Computed values

Within HSE06+SOC, In0.0625Ga0.9375N/In0.3125Al0.6875N on ZnO(10−10) is found to have a computed band gap E_g of In0.0625Ga0.9375N of 2.889 eV and a computed band gap E_g of In0.3125Al0.6875N of 2.990 eV.